DFT results

At the DFT (LDA) level, Si2CGe (No. 42) shows a unit-cell volume of 252.5 Å³, a number of atoms in the cell of 16 and a volume per atom of 15.78 Å³.
According to r2SCAN+U, Sr2FeO4 (I4/mmm) has a unit-cell volume of 184.8 Å³ and a number of formula units Z of 2.
At the SevenNet-l3i5 (machine-learned potential) level, Sc2CaHfO6 (No. 146) shows a unit-cell volume (hexagonal axes, 30 atoms) of 382.4 Å³ and a volume per atom of 12.75 Å³.
At the rMS-RPBEl level, NiAgPd2In2 (P3m1) shows a unit-cell volume of 97.47 Å³ and a number of formula units Z of 1.
At the SevenNet-l3i5 (machine-learned potential) level, MgCdSn2Sb4 (No. 82) shows a unit-cell volume of 576.9 Å³, a number of formula units Z of 2 and a volume per atom of 36.06 Å³.
According to DFT (r2SCAN), Ti4CN3 (No. 166) has a unit-cell volume (hexagonal axes) of 231.4 Å³, a number of formula units Z of 3 and a volume per atom of 9.640 Å³.
According to r2SCAN+rVV10, 2H-BaNiO3 (P63/mmc) has a unit-cell volume of 130.0 Å³, a number of formula units Z of 2 and a volume per atom of 13.00 Å³.
At the DFT-PBE level, SnSi3O8 (No. 156) shows a unit-cell volume (12 atoms) of 237.7 Å³.